DFT results

compound & space group & system & method & result & measured \\
\hline
trigonal hafnium tin telluride (HfSn$_2$Te$_6$) & P-3m1, no. 164 & (0001)-plane biaxial strain: +2% & LDA & mean density of states in a window of roughly ±0.2 eV centred on E$_F$ 0.382 states/eV per atom & - \\
triclinic C$_6$H$_6$BrCdNO$_3$ & P-1, no. 2 & electrons as charge carriers & HSE06 + spin-orbit coupling & thermopower S with 1e+18 carriers/cm³ at 300 K -668 μV K⁻¹; thermopower S with 1e+19 carriers/cm³ at 300 K -470 μV K⁻¹; thermopower S with 1e+20 carriers/cm³ at 300 K -271 μV K⁻¹; thermopower S with 1e+21 carriers/cm³ at 300 K -79 μV K⁻¹ & - \\
3R-TaS$_2$ & R3m, no. 160 & -2% uniaxial deformation along [0001] & optB88-vdW & wavenumber of the lowest-lying optical phonon at the Brillouin zone centre (negative if imaginary) 224.1 1/cm & - \\
monoclinic holmium rhenium oxide (Ho$_5$Re$_2$O$_{12}$) & C2/m, no. 12 & - & PBEsol+U & clamped-ion dielectric permittivity ε(∞) 5.55; ε$_{ion}$ 11.6; index of refraction (n) 2.36; birefringence 0.449; reflectance R (hν < E$_g$) 0.163; electronic polarisability 34.9 Å³ per formula unit & - \\
hexagonal potassium chromium selenide (KCr$_3$Se$_3$) & P6$_3$/m, no. 176 & at a temperature of 300 K & r²SCAN & lattice thermal conductivity 2.1 W/m-K; lattice thermal conductivity without isotope scattering 2.2 W/m-K; κ$_L$ at 100 nm grain size 1.7 W/m-K; lattice thermal diffusivity α$_L$ 1.3 mm²/s; C$_V$ per unit volume 1.70 MJ/(m³ K); heat-capacity-weighted anharmonic phonon linewidth as a percentage of frequency 1.9 & - \\
monoclinic potassium tantalum oxide (K$_4$Ta$_2$O$_7$) & C2/m, no. 12 & - & r²SCAN & calculated minimum vertical gap between the valence and conduction bands 4.41 eV; calculated band gap including spin-orbit coupling 4.41 eV & - \\
alpha-PbO2-type GeO2 & Pbcn & Be substituting for Ge, 1 in 16 & HSE06 & calculated maximum gap around the Fermi energy 2.077 eV; M$_{tot}$ per cell 2 Bohr magnetons; max. atomic spin moment m$_s$ 0.476 Bohr magnetons & undoped GeO2 (rutile, P42/mnm): band gap = 4.68 eV \\
Pnma YAlO3(001) on Pnma BaI2(100), fit 3 & - & - & r2SCAN+rVV10 with HSE06 band edges & ΔE$_v$ (YAlO$_3$ relative to BaI$_2$) -1.17 eV; ΔE$_c$ (YAlO$_3$ relative to BaI$_2$) 2.29 eV & - \\